First-principles data

Crystal & Symmetry & Method & Result \\
\hline
PdPtTeO6 & P-31c & r2SCAN meta-GGA & S_vib(50 K) 9.9 J/(mol K); S_vib(100 K) 39.6 J/(mol K); S_vib(200 K) 104.4 J/(mol K); S_vib(298 K) 162.0 J/(mol K); S_vib(600 K) 294.3 J/(mol K); S_vib(1000 K) 403.2 J/(mol K) \\
CaLa2Pd4As4 & Pmmm & r2SCAN meta-GGA & E above hull 18 meV per atom; cohesive energy Ec 4.56 eV atom⁻¹; Fermi-level density of states 0.22 per eV per atom; bare Sommerfeld coefficient 5.7 mJ/(mol K²); density 7.58 g cm⁻³ \\